DFT results

[r2SCAN meta-GGA] Lu3CuO5 in P2_1/m: net moment = 0.00 μB/formula unit
[r2SCAN meta-GGA] ZrTaAs in I4/mmm: total magnetic moment per formula unit = 0.00 μB
[r²SCAN+rVV10] D019 MoCo3 in P63/mmc (remark: other calculations of this phase find no net moment): magnetic moment per formula unit = 1.85 μB
[GGA-PBEsol] Co7Cu in Imm2 (remark: another spin order may be lower): net moment = 11.07 μB/formula unit
[r2SCAN meta-GGA] B2 GdAg: magnetic moment per formula unit = 0.00 μB
[r²SCAN+rVV10] CdZnHf2N4 in P3m1: magnetic moment = 0.00 μB/formula unit
[r2SCAN meta-GGA] Ca3Ni8Cu in R3m: total spin moment = 2.53 μB per formula unit
[r2SCAN meta-GGA] W23Si44Bi8As2 in C2/m: magnetic moment per formula unit = 0.00 μB
[r2SCAN meta-GGA] HfCo6Ga5 in Cmmm (remark: other calculations of this phase find no net moment): total spin moment per formula unit = 3.19 μB
[vdW-DF3-opt2] Ac2BiBr2 in R-3m: net moment = 0.00 μB per formula unit
[HSE06 hybrid DFT] ZnIn2SnO6 in Ibca: total spin moment = 0.00 μB per formula unit
[r2SCAN meta-GGA] NdBiO3 in R3c (remark: 4f moments left out): net moment = 0.00 μB per formula unit